Computed values

1. orthorhombic CaRbI3 (space group Pnma, no. 62): PET-OMAD-S+D3(BJ) (machine-learned potential) volume of the conventional unit cell (20 atoms) 741.4 Å³
2. MgFePd6 (space group Cmmm): GGA-PBEsol volume of the conventional unit cell 461.4 Å³, number of atoms in the cell 32, volume per atom 14.42 Å³
3. orthorhombic Al2FeTeO8 (space group Cmmm, no. 65): r2SCAN+U volume of the conventional unit cell 227.8 Å³, number of atoms in the cell 24
4. orthorhombic NbTiO4 (space group Cmmm, no. 65): MACE-MPA-0 (machine-learned potential) volume of the conventional unit cell (Z = 2) 138.3 Å³
5. tetragonal SnNi6Cr (space group P4/mmm, no. 123): r²SCAN volume of the conventional unit cell (Z = 1) 93.92 Å³
6. LaScPtCoZn4 (space group Amm2): GGA-PBEsol volume of the conventional unit cell (16 atoms) 278.2 Å³
7. cubic cadmium peroxide (space group Pa-3, no. 205): r²SCAN volume of the conventional unit cell (12 atoms) 150.0 Å³
8. Cu15GaB16Se16S16 (space group P1): r2SCANh volume of the conventional unit cell 999.0 Å³, number of formula units Z 1, volume per atom 15.61 Å³
9. rhombohedral SnRu2Ba (space group R-3m, no. 166): r2SCAN+D3(BJ)-ATM volume of the conventional unit cell (hexagonal axes) 317.4 Å³, number of formula units Z 3
10. tetragonal Mo2GeSi3 (space group P4mm, no. 99): BEEF-vdW volume of the conventional unit cell (6 atoms) 83.97 Å³
11. CdHfPd2 (space group Fm-3m): HSE volume of the conventional unit cell (Z = 4) 278.9 Å³, volume per atom 17.43 Å³
12. orthorhombic ZnAuAgMgCa (space group C2221, no. 20): BEEF-vdW volume of the conventional unit cell (20 atoms) 450.6 Å³, volume per atom 22.53 Å³